{"compound": "tetragonal barium gallium aluminum telluride (BaGaAlTe4)", "space_group": "P4/nbm", "system": "(100) face, 8.4 Å thick layer", "method": "HSE06", "surface ionization energy [eV]": 6.0}
{"compound": "CdZn3Se4", "space_group": "P-4m2", "system": "(001) surface, ending in half a plane of Zn over Se and Cd, from the bulk band edges", "method": "r²SCAN+rVV10", "surface ionization energy [eV]": 5.6}
{"compound": "orthorhombic cesium hafnium telluride (Cs2HfTe3)", "space_group": "Cmcm", "system": "(100) face", "method": "r²SCAN", "surface ionization energy [eV]": 3.6}
{"compound": "triclinic Ag2BaGeSeS3", "space_group": "P1", "system": "(1-11) face, 2 S termination above BaAg2Ge, from the bulk band edges", "method": "HSE06", "surface ionization energy [eV]": 5.2}
{"compound": "monoclinic CdAg2GeTeSe3", "space_group": "Cm", "system": "(110) face, half a plane of Cd termination above Se, from the bulk band edges", "method": "r²SCAN+rVV10", "surface ionization energy [eV]": 5.4}
{"compound": "MnAl2O4 spinel", "space_group": "Fd-3m", "system": "(100) surface, ending in half a plane of Mn over 2 O, from the bulk band edges", "method": "HSE06", "surface ionization energy [eV]": 5.9}
{"compound": "triclinic copper molybdenum oxide (Cu4Mo5O17)", "space_group": "P-1", "system": "(001) face, Cu termination above O, half a plane of O and O, from the bulk band edges", "method": "HSE06", "surface ionization energy [eV]": 6.5}
{"compound": "monoclinic In2B2PAs3", "space_group": "Cm", "system": "(010) face, 9.3 Å thick layer", "method": "SCAN+rVV10", "surface ionization energy [eV]": 4.5}